First-principles data

| Formula | Space group | Functional | Result |
|---|---|---|---|
| GdSnGe | Cmcm | r2SCAN meta-GGA | field gradient Vzz (Ge) -10.5 ×10²¹ V/m²; field gradient's asymmetry (Ge) 0.51; quadrupole coupling size (Ge) 50.0 MHz; highest NQR line (Ge) 8.15 MHz |
| Ba2AlNbS6 | R-3m | r2SCAN meta-GGA | field gradient Vzz (Nb) -0.90 ×10²¹ V/m²; field gradient's asymmetry (Nb) 0.00; quadrupole coupling size (Nb) 6.98 MHz; highest NQR line (Nb) 1.16 MHz |